La2MgRh3As4 (P-4m2, tetragonal) / DFT-r2SCAN / reflectivity for light of wavelength 450 nm: 41 % / reflectivity for light of wavelength 550 nm: 38 % / reflectivity for light of wavelength 633 nm: 39 % / reflectivity for light of wavelength 650 nm: 39 %
La2GaSi2 (C2/m, monoclinic) / DFT-r2SCAN / reflectivity for light of wavelength 450 nm: 47 % / reflectivity for light of wavelength 550 nm: 47 % / reflectivity for light of wavelength 633 nm: 50 % / reflectivity for light of wavelength 650 nm: 49 %